[r2SCAN] monoclinic LaFeN₃ (No. 12): cell volume per atom = 16.0 Å^3/atom